Calculated properties

Sn$_5$Se$_7$ (C2/m) by Boltzmann equation in r²SCAN (remark: without scattering by electrons) → lattice thermal conductivity anisotropy κ$_{max}$/κ$_{min}$ at 300 K (r2SCAN) 4.83, lowest directional κ$_L$ at 300 K (r2SCAN) 0.36 W m⁻¹ K⁻¹, directionally averaged lattice thermal conductivity κ$_L$ at 300 K from the r2SCAN phonon BTE 0.85 W m⁻¹ K⁻¹